DFT results

formula	symmetry	method	result
ScInGa₂S₆	No. 144	r²SCAN	unit-cell volume 714.6 Å³; number of formula units Z 3
Co₂AlSi₂	No. 164	r²SCAN	unit-cell volume (5 atoms) 60.10 Å³
Y2V4Al3N3	C2/c	r²SCAN	unit-cell volume 667.2 Å³; number of formula units Z 4
NaLiAuF₆	No. 163	SevenNet-l3i5 (machine-learned potential)	unit-cell volume 248.6 Å³; number of formula units Z 2; volume per atom 13.81 Å³
Au₂CuSn	No. 160	GGA-PBEsol	unit-cell volume (hexagonal axes, 12 atoms) 221.6 Å³; volume per atom 18.47 Å³
Ca3RhC4	C2/m	r²SCAN	unit-cell volume (Z = 2) 256.6 Å³
RbF₂	No. 139	WC	unit-cell volume (6 atoms) 113.3 Å³; volume per atom 18.89 Å³
Mn3Ge	P63/mmc	MACE-MPA-0 (machine-learned potential)	unit-cell volume 94.96 Å³; number of atoms in the cell 8
Ti₂NbMo₅	No. 12	GGA-PBEsol	unit-cell volume 248.8 Å³; number of atoms in the cell 16
HfN (hafnium nitride)	No. 194	GGA-PBE	unit-cell volume (Z = 2) 46.73 Å³
InGaO₃	No. 161	MACE-MPA-0+D3(BJ) (machine-learned potential)	unit-cell volume (hexagonal axes) 336.5 Å³; number of formula units Z 6
TiCr₂Te₆	No. 12	rVV10	unit-cell volume 488.5 Å³; number of atoms in the cell 18